Calculated properties

Al5P3NSb (R3m) by r²SCAN+SOC → unit cell volume (hexagonal axes) 597.6 Å³, number of formula units Z 3, volume per atom 19.92 Å³
hcp In by HSE → cell volume 52.62 Å³, number of atoms in the cell 2, volume per atom 26.31 Å³
Tl2S (P42/mnm) by rev-vdW-DF2 → unit cell volume 276.6 Å³, number of atoms in the cell 6
ordered In0.5Ga0.5Se (P3m1) by rVV10 → cell volume V 224.6 Å³, number of atoms in the cell 8